Calculated properties

r2SCAN run on Sr2CaUO6 in P21/c finished: shear modulus of elasticity = 51.6 GPa, elastic modulus = 134 GPa, negative ratio of transverse to axial strain = 0.30, density ρ = 5.98 g cm⁻³, bulk modulus (K) = 109 GPa, elastic anisotropy (universal index) = 0.09